HSE06 run on Bi2 Hf1 Ru2 Zr1 (space group P-4m2) finished: unit cell volume (6 atoms) = 130.1 Å³
r²SCAN+D3(BJ) run on C22H10Cl4N2 (space group P-1) finished: unit cell volume = 460.8 Å³, number of formula units Z = 1
PBEsol run on Au1 Cu1 Te1 (space group Cmcm) finished: unit cell volume (12 atoms) = 257.2 Å³
r²SCAN run on CaZn2F6 (space group P-31m) finished: unit cell volume = 116.5 Å³, number of atoms in the cell = 9